First-principles data

## tetragonal Pt-Ni-In compound Pt2NiIn (P4/mmm)
r2SCAN results
real relative permittivity (n² − k²) at 633 nm: -8.8
imaginary dielectric function ε_2(633 nm): 28

## monoclinic Zr-Mo compound ZrMo5 (C2/m)
r2SCAN results
real relative permittivity (n² − k²) at 633 nm: -1.9
imaginary dielectric function ε_2(633 nm): 31

## orthorhombic Ta-Ni-Ir compound TaNi2Ir (Amm2)
r2SCAN results
real relative permittivity (n² − k²) at 633 nm: 12
imaginary dielectric function ε_2(633 nm): 31

## orthorhombic Sr-Pd compound Sr2Pd3 (Immm)
r2SCAN results
real relative permittivity (n² − k²) at 633 nm: 2.5
imaginary dielectric function ε_2(633 nm): 13

## orthorhombic Ca2Co2Rh2IrB4 (Fmmm)
r2SCAN results
real relative permittivity (n² − k²) at 633 nm: 0.99
imaginary dielectric function ε_2(633 nm): 14

## AgAu14Sn (P4/mmm)
r2SCAN results
real relative permittivity (n² − k²) at 633 nm: -12
imaginary dielectric function ε_2(633 nm): 6.5

## SmBCO (samarium barium copper oxide)
r2SCAN results
real relative permittivity (n² − k²) at 633 nm: 2.1
imaginary dielectric function ε_2(633 nm): 3.6

## orthorhombic La-Cu-Zn compound La2CuZn5 (Cmcm)
r2SCAN results
real relative permittivity (n² − k²) at 633 nm: -7.3
imaginary dielectric function ε_2(633 nm): 16

## cubic silver palladium selenide AgPd5Se8 (F-43m)
r2SCAN results
real relative permittivity (n² − k²) at 633 nm: 0.10
imaginary dielectric function ε_2(633 nm): 18

## LaRu4P4 (P4/mmm)
r2SCAN results
real relative permittivity (n² − k²) at 633 nm: 6.2
imaginary dielectric function ε_2(633 nm): 17

## cubic silver indium sulfide AgIn2S4 (Fd-3m)
r2SCAN results
real relative permittivity (n² − k²) at 633 nm: 3.3
imaginary dielectric function ε_2(633 nm): 1.5

## Ca2Sb (P4/nmm)
r2SCAN+rVV10 results
real relative permittivity (n² − k²) at 633 nm: 10
imaginary dielectric function ε_2(633 nm): 5.1